DFT results

hybrid DFT (HSE06) run on TiInNiSe3 [P21/m, monoclinic] finished: maximum absolute local magnetic moment on Ni (atomic-sphere integration) = 0.96 Bohr magnetons
PET-OMat-S (machine-learned potential) run on NiCr4InSe8 [F-43m, cubic] finished: polycrystalline longitudinal sound velocity = 4.201 km/s, speed of sound (shear waves, polycrystal) = 2.087 km/s, Debye temperature (elastic) = 250.9 K
DFT (r2SCAN) run on SnGe7C4 [P3m1], +1% uniaxial strain along [11-20] finished: calculated bandgap = 0.00 eV
DFT (PBEsol) run on cubic VC (remark: without LO-TO splitting) finished: ω_max(Γ) = 573 cm^-1
DFT (r2SCAN) run on GaRuLa [Pnma, orthorhombic] finished: volume per atom = 20.6 A^3/atom
r2SCAN+U run on BiLiO3 [Pnna, orthorhombic] finished: D_calc = 7.18 g/cc
DFT (r2SCAN) run on NiRhIrPt [P4mm] finished: ρλ figure of merit along the worst transport axis = 13.6 ×10⁻¹⁶ Ω m²
DFT (r2SCAN) run on La4Ga2Sn5 [P2/m] finished: main component V_zz of the EFG tensor at Ga = -3.99 ×10²¹ V/m², EFG asymmetry parameter η at the Ga site = 0.98, Ga quadrupolar coupling magnitude = 16.5 MHz, position of the highest-frequency peak in the gallium NQR spectrum = 9.49 MHz
DFT (r2SCAN) run on K3AcB2O6 [P-3m1, trigonal] finished: number of 2p electrons per boron atom in filled states = 1.1, occupied B 2p band center relative to the valence band maximum = -4.00 eV, number of 2p electrons per oxygen atom in filled states = 4.9, occupied O 2p band center relative to the valence band maximum = -2.38 eV
DFT (r2SCAN) run on V3Sc2Si4 [P21/c, monoclinic] finished: stiffness matrix element C46 = -2.0 GPa
DFT (PBEsol) run on Hg3SSe2 [P3m1, trigonal] finished: volume per atom = 27.7 A^3/atom
DFT (r2SCAN) run on Ti3NSe [Cmcm] finished: mean Ti Bader volume = 10.9 Å3, mean N Bader volume = 11.9 Å3, mean Se Bader volume = 22.4 Å3